Calculated properties

Compound  Symmetry  Theory  Result
Ir$_2$Rh$_5$Ta$_4$Hf$_2$Sb$_7$  C2, No. 5  DFT-r2SCAN  volume of the conventional unit cell (40 atoms) 832.0 Å³
Bi$_2$Ni$_2$Ca  P4/nmm, No. 129  DFT-r2SCAN  cell volume 217.7 Å³; number of atoms in the cell 10
CuMgOS  Pmmm, No. 47  DFT-PBE  cell volume 59.50 Å³; number of atoms in the cell 4; volume per atom 14.87 Å³
Pt$_2$Na$_3$RbC$_4$  P2$_1$/m, No. 11  r2SCAN+rVV10  unit cell volume 391.0 Å³; number of formula units Z 2
RuOS  Pmn2$_1$, No. 31  SevenNet-l3i5 (machine-learned potential)  cell volume V 79.08 Å³; number of formula units Z 2
SnCd$_2$Ge$_2$Te$_3$Se$_2$  P3m1, No. 156  r2SCANh  unit cell volume (10 atoms) 292.7 Å³
Al$_2$SiTe  I$\bar{4}$2d, No. 122  DFT-r2SCAN  conventional cell volume (16 atoms) 422.9 Å³; volume per atom 26.43 Å³
Au$_2$PtNb$_2$  Immm, No. 71  DFT-r2SCAN  volume of the unit cell 168.7 Å³; number of atoms in the cell 10
AlPdSc$_2$  P4/mmm, No. 123  DFT-r2SCAN  cell volume V (Z = 1) 74.56 Å³; volume per atom 18.64 Å³
Ca2Sb  I4/mmm  r2SCAN+rVV10  unit cell volume (12 atoms) 374.3 Å³
Pt$_4$LaSi$_2$  P4$_2$/mnm, No. 136  DFT-r2SCAN  volume of the conventional unit cell 239.0 Å³; number of formula units Z 2; volume per atom 17.07 Å³
Al$_2$YScO$_6$  Fm$\bar{3}$m, No. 225  DFT-PBEsol  unit-cell volume (Z = 4) 387.5 Å³
Pt$_{10}$RhIr  C2/m, No. 12  DFT-r2SCAN  unit-cell volume 361.6 Å³; number of formula units Z 2
Sn  Fm$\bar{3}$m, No. 225  CHGNet 0.3.0 (machine-learned potential)  cell volume V 112.5 Å³; number of atoms in the cell 4
Zr3GeO8  I-42m  MACE-MPA-0+D3(BJ) (machine-learned potential)  conventional cell volume (24 atoms) 269.4 Å³
Li3Pd3Be2  P4mm  DFT-r2SCAN  volume of the conventional unit cell 102.2 Å³; number of formula units Z 1